DFT results

| Compound | Symmetry | Theory | Result |
|---|---|---|---|
| potassium cerium yttrium sulfide K3Ce2YS6 | C2/m | r²SCAN+rVV10 | electron density-of-states effective mass 1.5 mₑ; 300 K effective density of conduction-band states NC 4.5e+19 per cm³; energy of the next same-spin conduction band above the lowest conduction band 0.06 eV; E_CBM(opposite spin) − E_CBM 0.12 eV; valence-band density-of-states effective mass 14 mₑ; valence band effective density of states Nv at 300 K 1.3e+21 per cm³ |
| cinnabar-type HgO | - | r²SCAN+rVV10 | electron density-of-states effective mass 2.7 mₑ; 300 K effective density of conduction-band states NC 1.1e+20 per cm³; E_CB2 − E_CB1 1.64 eV; valence-band hole effective mass 1.9 mₑ; valence-band density-of-states effective mass 6.0 mₑ; valence band effective density of states Nv at 300 K 3.6e+20 per cm³ |
| cesium gold mercury chloride Cs2AuHgCl | P4/nmm | r²SCAN+rVV10 | electron density-of-states effective mass 1.3 mₑ; 300 K effective density of conduction-band states NC 3.6e+19 per cm³; E_CB2 − E_CB1 1.30 eV; valence-band hole effective mass 0.20 mₑ; valence-band density-of-states effective mass 0.50 mₑ; valence band effective density of states Nv at 300 K 8.9e+18 per cm³ |
| TiH2I3 | P6_3/mmc | r²SCAN+U+rVV10 | electron density-of-states effective mass 7.9 mₑ; 300 K effective density of conduction-band states NC 5.6e+20 per cm³; energy of the next same-spin conduction band above the lowest conduction band 0.00 eV; valence-band hole effective mass 3.1 mₑ; valence-band density-of-states effective mass 4.7 mₑ; valence band effective density of states Nv at 300 K 2.5e+20 per cm³ |